CHGNet 0.3.0 (machine-learned potential) run on tetragonal C1 N1 Ti1 V1 in P4/mmm finished: conventional cell volume (4 atoms) = 37.74 Å³
r2SCAN+rVV10 run on Cd13Sb10 in P1 finished: unit cell volume (Z = 1) = 648.1 Å³
DFT-LDA run on tetragonal Ba2 O6 Pb1 Zr1 in P4/mmm finished: cell volume = 148.2 Å³, number of formula units Z = 1
r2SCAN+rVV10 run on hexagonal Mo1 Nb1 Se1 Te3 in P-6m2 finished: cell volume V = 301.5 Å³, number of formula units Z = 2